First-principles data

Q: What does r2SCAN+U give for Sr₂NiF₆ (P4₂/mnm, #136)?
A: The energy above the convex hull is 118 meV/atom and the ρ_calc is 3.96 g/cm3.

Q: What does r²SCAN give for BaCu₂GaAl₂ (Cmcm, #63) (remark: metallic, and in good metals electrons carry most of the heat)?
A: The bulk-to-shear modulus ratio is 1.41, the compressional wave velocity is 5.03 km/s, the transverse sound velocity is 3.04 km/s, the average speed of sound is 3.36 km/s, the ΘD is 375 K and the minimum lattice thermal conductivity is 0.87 W m-1 K-1.

Task: estimate the PET-OMat-S (machine-learned potential) result for Ba₄CaTe₅ (I4/mmm, #139).
Answer: frequency of the lowest Γ-point optical mode (negative values denote imaginary frequencies) 25.56 1/cm

Task: estimate the r2SCAN+rVV10 result for RbK₂MoS₄ (C2, #5).
Answer: calculated total gap width in the non-metallic spin channel 2.20 eV

Q: What does r2SCAN with HSE06 band edges give for the point defect Sn_Ga in hexagonal Ga₂S₃ (site 6a at 0.01 0.33 0) (remark: further charges may be stable)?
A: The zero-phonon line energy E_ZPL for capture of a hole by the defect with charge -1 is 1.76 eV, the dFC (hole capture, initial charge state -1) is 0.74 eV, the vertical emission energy for radiative hole capture by the -1 state is 1.01 eV and the full width at half maximum of the emission band at 300 K for hole capture at charge -1 is 0.47 eV.

Q: What does r2SCAN+U give for layered Li2MnO3 (C2/m)?
A: The conduction-band effective mass along b is 5.4 m₀ and the effective electron mass at 2° to the a direction is 6.1 m₀.

Task: estimate the PBEsol+DMFT at 600 K with a fixed double counting, paramagnetic result for Nb3Mn3C (I41md) (double counting: fixed, bands: pbesol, kelvin: 600).
Answer: DMFT-calculated electronic gap of the paramagnet 0.0 eV, max. long-lived local moment mz (DMFT, PM phase) 2.10 Bohr magnetons and largest single-axis instantaneous local moment from dynamical mean-field theory 2.83 Bohr magnetons

Q: What does r2SCAN shifted to the HSE06 gap give for CuCm₂(SO₄)₂(TeO₃)₂ (P-1, #2)?
A: The direct absorption edge (α = 1 μm⁻¹) is 4.59 eV, the calculated absorption onset relative to the band gap is 0.23 eV, the direct absorption edge (α = 10 μm⁻¹) is 6.54 eV, the coefficient of direct absorption for 589 nm light is 0.00 per μm and the η_max of an ideal 0.5 μm thick solar cell (direct transitions only) is 0.0 %.

Q: What does HSE give for C₁₁H₁₀O₂ (P-1, #2)?
A: The calculated minimum direct energy gap is 3.53 eV and the calculated Eg (with SOC) is 3.51 eV.

Q: What does r²SCAN give for Tb2Pd2Pb (P4/mbm) (remark: without LO-TO splitting)?
A: The highest optical phonon frequency at Γ is 164 1/cm.

Q: What does r²SCAN give for CuAl6Si2 (P-62m)?
A: The Fermi-level DOS projected onto Cu 3d orbitals (per eV per Cu atom) is 0.10, the Fermi-level DOS projected onto Al 3p orbitals (per eV per Al atom) is 0.22 and the Fermi-level DOS projected onto Si 3p orbitals (per eV per Si atom) is 0.18.

Q: What does r²SCAN give for Zr6N5 (C2/m)?
A: The ρλ along the worst axis is 21.1 ×10⁻¹⁶ Ω m².

Task: estimate the r²SCAN result for Ca₃AlP₃ (Pnma, #62).
Answer: elastic modulus c44 42.0 GPa, elastic modulus c55 37.7 GPa and elastic modulus c66 35.0 GPa

Task: estimate the r2SCAN+rVV10 result for As₂SO₆ (P2₁2₁2, #18).
Answer: energy above the convex hull 0.0 meV/atom, cohesive energy per atom 4.25 eV per atom and ρ_calc 3.68 g/cm3

Task: estimate the r²SCAN result for RbAlO₂ (Fd-3m, #227) (remark: has imaginary modes).
Answer: electronic contribution to the dielectric constant 2.66, refractive index 1.63, birefringence δ 0.000, sub-bandgap reflectance 0.058, αe 5.49 Å³ per formula unit and maximum polar-mode LO frequency ωLO 995 1/cm

Q: What does r²SCAN give for TaW₃C₄ (P-6m2, #187)?
A: The B0 is 376 GPa.

Q: What does r2SCAN and r2SCAN+rVV10 give for ReTe2 (P-1)?
A: The electronic contribution to the dielectric constant is 14.0, the ionic dielectric constant is 1.75, the refractive index is 3.74, the birefringence δ is 1.215, the sub-bandgap reflectance is 0.334 and the αe is 15.1 Å³ per formula unit.

Task: estimate the GGA-PBEsol result for Mg₆HfO₈ (Fm-3m, #225).
Answer: electron band mass 0.35 m₀

Q: What does HSE give for Sr₆Ni₂AsCl₅ (I4/mmm, #139)?
A: The calculated minimum direct energy gap is 0.48 eV and the calculated Eg (with SOC) is 0.48 eV.

Q: What does G0W0+BSE give for CsCl₃ (R-3m, #166)?
A: The Eb (lowest direct exciton) is 3.727 eV and the lowest dipole-allowed exciton energy is 5.012 eV.

Q: What does r2SCAN+U and HSE06 give for AlVMoO6 (P42nm)?
A: The static dielectric constant ε0 is 54.8.

Q: What does MS-B86bl give for In₄Sn₄Bi₃Sb (P-43m, #215) (at 0.5 GPa) (remark: doubtful)?
A: The DOS near EF (about ±0.4 eV) is 0.321 states/eV per atom.

When InP (zincblende, F-43m) is measured, the density is 4.8 g/cm³.
Q: What does GGA-PBEsol give for InP (P4₂/mnm, #136)?
A: The ρ_calc is 4.52 g/cm3 and the ΔE vs. competing phases is 68 meV/atom.

Q: What does r²SCAN give for Ba₂CaWO₆ (I4/m, #87) (at 300 K)?
A: The lattice thermal conductivity (kL) is 1.5 W m-1 K-1, the lattice thermal conductivity κl in the absence of isotopic disorder is 1.5 W m-1 K-1, the lattice thermal conductivity at a crystallite size of 100 nm is 1.4 W m-1 K-1, the phonon thermal diffusivity is 0.64 mm²/s, the isochoric volumetric heat capacity is 2.28 MJ/(m³ K) and the heat-capacity-weighted anharmonic phonon linewidth as a percentage of frequency is 5.0.

Task: estimate the r²SCAN result for MnFe₃Ga₂ (C2/c, #15).
Answer: mean Bader charge on manganese atoms 0.31 e, mean Bader charge on iron atoms -0.05 e and mean Bader charge on gallium atoms -0.08 e

Task: estimate the r²SCAN result for Hf₄IrAg (P4/mmm, #123).
Answer: average interband dielectric loss factor ε″ over the 800–2500 nm band 37

Q: What does HSE give for AlInGa₂S₄Se₂ (P1, #1) (+1.6% uniaxial strain along [010])?
A: The frequency of the lowest Γ-point optical mode (negative values denote imaginary frequencies) is 45.91 1/cm.

Q: What does r2SCAN+rVV10 give for C₁₆H₁₅N₃OS (P-1, #2)?
A: The modulus of the sulfur nuclear quadrupole coupling e²Qq/h is 37.3 MHz and the highest pure quadrupole resonance frequency of sulfur is 19.2 MHz.

Task: estimate the r2SCAN+rVV10 result for SnGeSb₂ (R-3m, #166).
Answer: ratio of absorption cross-section to particle volume for a small sphere suspended in water at wavelengths of 400 to 700 nm 4.7 μm²/μm³ and ratio of absorption cross-section to particle volume for a small sphere suspended in water at wavelengths of 700 to 1350 nm 1.1 μm²/μm³

Task: estimate the GGA-PBEsol result for FeB-type HfSi (+2.25% shear strain between [010] and [100]) (remark: without LO-TO splitting).
Answer: highest optical phonon frequency at Γ 414 1/cm

Task: estimate the r²SCAN result for CaLa2Pd4Ga3 (P-4m2).
Answer: ΔEf -0.80 eV per atom

Q: What does r2SCAN+rVV10 give for In(110) (I4/mmm) grown on V₃Ge(100) (Pm-3n)?
A: The work per unit area to separate the interface into two free surfaces is 2.42 J/m^2, the minimum interfacial distance is 2.71 Å and the work function difference (In minus V₃Ge) is 0.359 eV.